- Na2MnGeO4 (space group Pc): r2SCAN+U net magnetic moment 0.00 μB per formula unit
- barium vanadium sulfide Ba2VS4 (space group P2_1/m, no. 11): r2SCAN net magnetic moment 1.00 μB per formula unit
- thallium jarosite (TlFe3(SO4)2(OH)6): r2SCAN+U net magnetic moment 5.00 μB per formula unit
- Sn6SiF16 (space group C2/c): r2SCAN+rVV10 net magnetic moment 0.00 μB per formula unit
- magnesium beryllium hydride MgBe2H6 (space group Ibam, no. 72): r2SCAN+rVV10 net magnetic moment 0.00 μB per formula unit
- chromium iron sulfide CrFe3S4 (space group P-43m, no. 215): LDA (remark: another spin order may be lower) net magnetic moment 0.96 μB per formula unit
- barium zinc titanium nitride BaZnTi2N4 (space group P2_13, no. 198): r2SCAN net magnetic moment 0.00 μB per formula unit
- erbium iron nitride ErFe3N4 (space group Cm, no. 8): r2SCAN (remark: 4f moments left out) net magnetic moment 0.00 μB per formula unit
- intermetallic LaPtZn (space group Pnma, no. 62): r2SCAN net magnetic moment 0.00 μB per formula unit
- intermetallic Co2Pt3NiAu2 (space group P-1, no. 2): PBEsol (remark: another spin order may be lower) net magnetic moment 5.09 μB per formula unit
- RbUOS2 (space group P2_1/m, no. 11): r2SCAN+rVV10 net magnetic moment 0.00 μB per formula unit
- Bi2SbSe5 (space group P-3m1, no. 164): r2SCAN+rVV10 net magnetic moment 0.00 μB per formula unit
- alpha-iodic acid: r2SCAN net magnetic moment 0.00 μB per formula unit
- zirconium copper beryllium silicide ZrCu2Be2Si (space group Cmmm, no. 65): r2SCAN net magnetic moment 0.00 μB per formula unit
- Y2MoTe3O12 (space group Pnma, no. 62): r2SCAN+D4 net magnetic moment 0.00 μB per formula unit
- barium zinc fluoride Ba2ZnF6 (space group I4/m, no. 87): HSE06 net magnetic moment 0.00 μB per formula unit
- KCd2MnO4(OH)4 (space group P-1, no. 2): r2SCAN net magnetic moment 0.00 μB per formula unit
- lanthanum zinc arsenide LaZn3As3 (space group P-3m1, no. 164): r2SCAN net magnetic moment 0.00 μB per formula unit
- Rb3AuSn4 (space group Pmmn): r2SCAN net magnetic moment 0.00 μB per formula unit
- cesium thallium iodide Cs2Tl7I9 (space group Fmm2, no. 42): PBE net magnetic moment 0.00 μB per formula unit
- LiMgIn37CrN40 (space group Pm, no. 6): r2SCAN net magnetic moment 0.00 μB per formula unit
- MnCoNiZn (space group F-43m): r2SCAN net magnetic moment 4.83 μB per formula unit
- intermetallic Mg6PdGa2 (space group P-62m, no. 189): PBEsol net magnetic moment 0.00 μB per formula unit
- Ga2Si2O7 (space group C2/c, no. 15): r2SCAN+rVV10 net magnetic moment 0.00 μB per formula unit